r2SCAN+rVV10 run on Sn5S6 (C2/m, monoclinic) finished: entropy of lattice vibrations at 50 K = 66 J/(mol K), entropy of lattice vibrations at 100 K = 177 J/(mol K), entropy of lattice vibrations at 200 K = 338 J/(mol K), entropy of lattice vibrations at 298 K = 441 J/(mol K), entropy of lattice vibrations at 600 K = 629 J/(mol K), entropy of lattice vibrations at 1000 K = 769 J/(mol K)